r²SCAN+U run on Mg2MnO4 [P4122], at 600 K finished: median mean free path (MFP) of heat-conducting phonons = 51 nm, median group velocity v_g of the heat carriers = 4.7 km/s, thermal-conductivity-weighted median phonon lifetime = 9.1 ps
r²SCAN+rVV10 run on Ga4Sb3As [I-42m], at 600 K finished: median mean free path (MFP) of heat-conducting phonons = 110 nm, median group velocity v_g of the heat carriers = 2.3 km/s, thermal-conductivity-weighted median phonon lifetime = 48 ps
r2SCAN meta-GGA run on Zr2RuPtSb2 [I-42d], at 300 K finished: median mean free path (MFP) of heat-conducting phonons = 73 nm, median group velocity v_g of the heat carriers = 2.5 km/s, thermal-conductivity-weighted median phonon lifetime = 27 ps
r2SCAN meta-GGA run on BiMgO(PO4) [P21/c, No. 14], at a temperature of 600 K finished: median mean free path (MFP) of heat-conducting phonons = 17 nm, median group velocity v_g of the heat carriers = 2.6 km/s, thermal-conductivity-weighted median phonon lifetime = 5.8 ps